r2SCAN with HSE06 band edges predicts that interstitial H in AgCd2AlS4 [I-42m] (in the growth that favours it most) has a defect formation energy E^f for a mid-gap Fermi level of 1.23 eV. r2SCAN+rVV10 with HSE06 band edges predicts that Al on Sn's site in chalcopyrite CdSnP2 [I-42d] (in the growth that favours it most) has a defect formation energy E^f for a mid-gap Fermi level of 0.32 eV.